Calculated properties

LaPtP (P63/mmc) by HSE06 -> magnetic moment per formula unit 0.00 μB